First-principles data

According to HSE, ScAgSe2 (No. 12) has a volume of the unit cell (16 atoms) of 381.8 Å³.